Compound  Space group  Method  Remark  Result  experiment
CrMn<sub>3</sub>O<sub>8</sub>  No. 166  r²SCAN+U+rVV10  -  distance to the convex hull 119 meV/atom; density 4.56 g/cm³  -
Cs<sub>6</sub>OCl<sub>4</sub>  No. 167  r²SCAN+rVV10  -  distance to the convex hull 7 meV/atom; cohesive energy per atom 3.19 eV per atom; density 3.86 g/cm³  -
CsPuP<sub>2</sub>O<sub>8</sub>  No. 147  r²SCAN+U  -  distance to the convex hull 45 meV/atom; density 4.50 g/cm³  -
CdBeSe2  Pna21  DFT-r2SCAN  -  distance to the convex hull 26 meV/atom; cohesive energy per atom 3.31 eV per atom; density 5.22 g/cm³  -
Mo<sub>4</sub>Pr<sub>2</sub>O<sub>15</sub>  No. 2  DFT-r2SCAN  4f levels left out  distance to the convex hull 10 meV/atom; density 4.59 g/cm³  -
CuBO<sub>4</sub>H<sub>4</sub>Cl  No. 85  r²SCAN+U  -  distance to the convex hull 1 meV/atom; density 2.78 g/cm³  density = 2.81 g/cm³ (bandylite, from X-ray cell)
Ba<sub>2</sub>NCl  No. 160  r²SCAN+rVV10  -  distance to the convex hull 0.0 meV/atom; cohesive energy per atom 4.30 eV per atom; density 5.01 g/cm³  -
BiSr<sub>4</sub>AsO  No. 107  r²SCAN+rVV10  -  distance to the convex hull 0.0 meV/atom; cohesive energy per atom 4.13 eV per atom; density 5.23 g/cm³; DFT+SOC formation energy -1.802 eV per atom  -
Ba2LuNpO6  Fm-3m  r²SCAN+U  -  distance to the convex hull 0.0 meV/atom; density 8.04 g/cm³  -
ZrPdBa<sub>2</sub>O<sub>6</sub>  No. 225  DFT-r2SCAN  -  distance to the convex hull 9 meV/atom; cohesive energy per atom 5.71 eV per atom; density 6.87 g/cm³  -
SmNdO<sub>2</sub>Se  No. 156  DFT-r2SCAN  4f levels left out  distance to the convex hull 3 meV/atom; density 7.05 g/cm³  -
C<sub>17</sub>H<sub>15</sub>NS  No. 4  r²SCAN+rVV10  -  distance to the convex hull 167 meV/atom; cohesive energy per atom 5.12 eV per atom; density 1.35 g/cm³  -